MgAl2O4 (magnesium aluminum oxide) (space group Imma, no. 74); r2SCAN; conventional cell volume: 259.6 Å³; number of formula units Z: 4
In3Al2P5 (space group I-4m2); MS-PBEl; cell volume: 477.4 Å³; number of formula units Z: 2; volume per atom: 23.87 Å³